Computed values

When amorphous 75.8TiO<sub>2</sub>·24.2Al<sub>2</sub>O<sub>3</sub> is calculated with r2SCAN+rVV10 (remark: a learned potential made the glass), the high-frequency relative permittivity (ε<sub>∞</sub>) is 4.63 and the static permittivity ε<sub>s</sub> is 22.6.

We ran the RPA on a reaction (on r2SCAN's orbitals) on carrollite (CuCo<sub>2</sub>S<sub>4</sub>) and found that its RPA-calculated mean Li half-cell voltage on discharge to 0.05 V is 1.92 V.